With r2SCAN meta-GGA, we obtain for monoclinic V8C2N (C2/m) a calculated band gap of 0.0 eV.
Calculations on orthorhombic Al4Co2HfSc (Amm2) with r2SCAN meta-GGA yield an average volume per atom of 15 Å^3/atom.
With HSE06 hybrid DFT, we obtain for O vacancy in BaMo4O8(PO4)2 (I-42m) (site 8i at 0.13 0.13 0.59) a (2+/+) thermodynamic transition level above the valence band edge of 0.35 eV, a (2+/+) thermodynamic transition level below the conduction band edge of 2.87 eV, a (+/0) thermodynamic transition level above the valence band edge of 1.15 eV, a (+/0) thermodynamic transition level below the conduction band edge of 2.06 eV, a (0/-) thermodynamic transition level above the valence band edge of 2.63 eV and a (0/-) thermodynamic transition level below the conduction band edge of 0.58 eV.
With r2SCAN+U, we obtain for rhombohedral V4AlO8 (R3m) a total magnetic moment per atom of 0.0 μB/atom.